Calculated properties

Formula	Space group	Method	Result
PuTaN3	Pnma, orthorhombic	r²SCAN	energy above the convex hull 0.0 meV/atom; cohesive energy (E_coh) 6.55 eV/atom; density 12.48 g/cm3; energy of formation including the spin-orbit interaction -1.457 eV/atom
CsCaTiBr6	C2, monoclinic	r2SCAN+U+rVV10	energy above the convex hull 55 meV/atom; density 3.35 g/cm3
Cs2RbCrH6	Fm-3m, cubic	r²SCAN	energy above the convex hull 0.0 meV/atom; cohesive energy (E_coh) 2.26 eV/atom; density 3.66 g/cm3
Ga2SiF6	Fm-3m, cubic	r²SCAN	energy above the convex hull 132 meV/atom; cohesive energy (E_coh) 4.34 eV/atom; density 3.54 g/cm3
Li5NiF8	Cmmm, orthorhombic	r2SCAN+U	energy above the convex hull 26 meV/atom; density 3.04 g/cm3
CaFeV(P2O7)2	P1, triclinic	r2SCAN+U	energy above the convex hull 27 meV/atom; density 3.09 g/cm3
Tc3Se4I	P2_1/c, monoclinic	r2SCAN+rVV10	energy above the convex hull 0.0 meV/atom; cohesive energy (E_coh) 4.63 eV/atom; density 6.05 g/cm3; energy of formation including the spin-orbit interaction -0.594 eV/atom
Sr4WN4Cl2	P2_1/m, monoclinic	r²SCAN	energy above the convex hull 0.0 meV/atom; cohesive energy (E_coh) 5.00 eV/atom; density 4.53 g/cm3; energy of formation including the spin-orbit interaction -1.640 eV/atom